compound & space group & system & theory & remark & result \\
\hline
film of aluminum(111) (Fm-3m) on cadmium oxide (100) (Fm-3m) & - & - & r2SCAN+rVV10 & - & d_min (film–substrate) 1.85 Å; interface dipole 0.74 eV \\
RbNaTiGeO5 & Aem2 & - & r2SCAN & - & calculated density 3.86 g cm⁻³; E_hull (compound itself excluded from the hull) 104 meV atom⁻¹; energy of cohesion 5.05 eV/atom \\
Ba2 Co1 Cu2 La1 O7 & Pmmm, No. 47 & - & r2SCAN+U shifted to the HSE06 gap & - & calculated blueshift of the absorption onset from the bandgap 0.54 eV; absorption threshold for vertical transitions at α = 10 μm⁻¹ 2.18 eV; α_dir(589 nm) 3.7 per μm; maximum theoretical PV efficiency for a 0.5-micrometer-thick absorber (direct absorption only) 15.6 % \\
YGe2TaO8 & I-4m2 & neutral Ge vacancy (site 2 of 2), 36-atom cell, from the pure elements & r2SCAN & doubtful: two programs disagree under PBEsol & defect formation enthalpy ΔH_f 7.6 eV \\